With r²SCAN+rVV10, we obtain for cubic GaAs(110) deposited on zinc-blende BeTe(110) a W_sep of 1.41 J/m2, a shortest interatomic distance across the interface of 2.22 Å and an interface dipole potential of 0.103 eV. With r2SCAN meta-GGA, we obtain for Zr2Ru in P4/mmm a Zr-4d N(EF) per eV per Zr atom of 0.57 and a Ru-4d N(EF) per eV per Ru atom of 0.27. With HSE06 hybrid DFT, we obtain for Al5P2AsBi2 in I-4m2 (on the lattice of Al5P2AsSb2) a computed bandgap energy of 0.88 eV. With r²SCAN with HSE06 band edges, we obtain for substitutional P on the Si site (P_Si) in SrSnSi3O9 in P-6c2 (in the growth that favours it most) a formation energy with the Fermi level at midgap of 0.42 eV. Calculations on weberite-type Ag2ZnAlF7 with r2SCAN meta-GGA yield a Zn-site Vzz of -2.12 ×10²¹ V/m², an asymmetry parameter of the electric field gradient at Zn of 0.11, a magnitude of the Zn quadrupole coupling constant of 6.25 MHz, a max. NQR freq. (Zn) of 1.87 MHz, an Al-site Vzz of 0.42 ×10²¹ V/m² and an asymmetry parameter of the electric field gradient at Al of 0.26. Calculations on rock salt PbSe in Fm-3m (+1% biaxial strain in the (110) plane, other dimensions held) with rev-vdW-DF2 yield a computed bandgap energy of 0.35 eV. Measurements on unstrained PbSe (Fm-3m) find a band gap of 0.28 eV (300 K). Calculations on KLiBe2As2 in P-3m1 with mBEEF yield a formation energy of -0.54 eV/atom. Calculations on Ca2TiO4 in I4/mmm with HSE06 hybrid DFT yield a mean atomic volume of 12.4 Å3/atom. With r2SCAN meta-GGA, we obtain for Y2Fe3CoSi4 in P4/nmm a mean atomic volume of 15.3 Å3/atom. With r2SCAN meta-GGA, we obtain for MgSn(AsO4)2 in C2/m a highest LO frequency of the IR-active modes of 1004 cm-1. Calculations on Al4GaN5 in Immm (-2.4% biaxial strain in the (001) plane) with revPBE0+SOC yield a computed minimum direct band gap of 5.486 eV. With r²SCAN+U, we obtain for Ba2NiTaO6 in Fm-3m a Ba 5p orbital occupancy per atom of 5.9, a centre of gravity of the occupied Ba 5p states with respect to the Fermi energy of -10.11 eV, a Ni 3d orbital occupancy per atom of 8.1, a centre of gravity of the occupied Ni 3d states with respect to the Fermi energy of -3.18 eV, a Ta 5d orbital occupancy per atom of 2.5 and a centre of gravity of the occupied Ta 5d states with respect to the Fermi energy of -3.43 eV. Calculations on CsNiMnCl6 in C2 with r²SCAN+U+rVV10 yield a mean atomic volume of 29.0 Å3/atom. Calculations on La8SnSb3Te4 in R-3m with r²SCAN+rVV10 yield a computed bandgap energy of 0.00 eV. Calculations on a (10-11)-oriented surface of SnNbS2 in P63/mmc (terminated by Sn over S and, on the other side, terminated by S over S and Nb) with r2SCAN meta-GGA yield an average surface energy of the two slab faces of 1.05 J/m2 and a half the trace of the mean surface stress tensor (tensile positive) of 0.0 N/m. With r2SCAN meta-GGA, we obtain for Mg3CuSi2 in Pnma an absorptive part of the interband relative permittivity at 3 eV of 15 and an absorptive part of the interband relative permittivity at 5 eV of 6.2. Calculations on MnRu2Li in R-3m (at 3 GPa) with TASK yield a density of states within about 0.4 eV of the Fermi energy of 0.919 states/eV per atom and a maximum local spin moment of 2.966 μB. Calculations on KAg2GeF8 in P-1 with r2SCAN meta-GGA yield a total magnetic moment per atom of 0.00 μB/atom. With r2SCAN meta-GGA, we obtain for Zn4MnS5 in P3m1 a Curie–Weiss temperature of -734 K. With r²SCAN+U, we obtain for Nd2MgFeO6 in P21/c (remark: 4f levels left out) an energy above the ground-state hull of 21 meV/atom, a ρ_calc of 6.55 g/cm3 and a net magnetic moment excluding 4f moments of 0.00 μB per formula unit. With r²SCAN+rVV10, we obtain for AuSn2Se4 in Cc a bare Drude plasma energy of 2.60 eV, a lowest of the three principal unscreened plasma energies of 2.28 eV, an energy of the lowest plasmon mode of 16.24 eV, a percentage of solar radiation absorbed by an opaque slab of 64 %, a visible light transmittance of a 10 nm film of 49 % and a spectral width of the indefinite-permittivity range of 0.00 eV. With r²SCAN+SOC, we obtain for CrAu3 in P63/mmc a μ_orb of Au (spins ∥ c) of 0.011 μB and a m_orb(Au) for M ∥ a of 0.011 μB. Calculations on V2Pd9Sb in P4/mmm with r²SCAN+SOC yield a μ_orb of V (spins ∥ c) of -0.009 μB, a μ_orb of Sb (spins ∥ c) of 0.003 μB, a m_orb(V) for M ∥ a of -0.002 μB and a m_orb(Sb) for M ∥ a of 0.000 μB. Calculations on Nb4B2SnSb in P-6m2 with SevenNet-l3i5 (machine-learned potential) yield a mean atomic volume of 16.7 Å3/atom. With r2SCAN meta-GGA, we obtain for UCoB4 in Pbam a DOS(EF) of 0.36 per eV per atom. Calculations on BaSr2RuO5 in Immm with r2SCAN meta-GGA yield a mean-field ordering temperature of 403 K, a Curie–Weiss temperature of 361 K and a magnon bandwidth of 239 meV. With r2SCAN meta-GGA, we obtain for the (0001) surface of TiVGeC in P63mc a γ_surf of 2.39 J/m2. With r²SCAN+rVV10, we obtain for the NbSe2/1L MoS2 junction an energy per unit area to separate the interface into unrelaxed slabs of 0.306 J/m2, an interfacial separation d_int of 3.35 Å, a WF of the contact of 5.79 eV and a vacuum level shift on adding the 2D layer of -0.157 eV. Calculations on BaCaTe2 in R-3m with DFT (PBEsol) yield a K0 of 36 GPa. Calculations on a statistically disordered mixed crystal of Ta2Ni0.75Si0.25 in I4/mcm with r2SCAN meta-GGA yield a ΔE_mix of -17.4 meV/atom, a mixing enthalpy interaction parameter of -0.278 eV per shared site, a ρ_calc of 14.65 g/cm3 and a deviation from Vegard's law, (V − V_Vegard)/V_Vegard of 0.1 %. With r²SCAN with HSE06 band edges, we obtain for substitutional Na on the Ca site (Na_Ca) in rock salt CaS (in the growth that favours it most) (remark: further charges may be stable) a defect formation energy ΔHD,q (q = +1, EF = EV) of 1.55 eV, a defect formation energy ΔHD,q (q = 0, EF = EV) of 1.09 eV and a defect formation energy ΔHD,q (q = -1, EF = EV) of 1.47 eV. With r²SCAN+rVV10, we obtain for Cs5AgAs2 in R-3m an energy offset between the first and second valence bands of 0.20 eV.